Compound & Symmetry & Functional & Density of states within about 0.2 eV of the Fermi energy [states/eV per atom] & Fermi velocity averaged over the Fermi surface [10⁵ m/s] \\
\hline
Ba2PtSi & R3m & LDA & 0.751 & 2.734 \\